Simulation summary

1. ZnTa₂O₆ (zinc tantalate) (No. 136): r²SCAN0 cell volume (Z = 2) 203.4 Å³
2. CsSc3Sb2Te2 (R-3m): r²SCAN+rVV10 volume of the unit cell (hexagonal axes) 718.8 Å³, number of atoms in the cell 24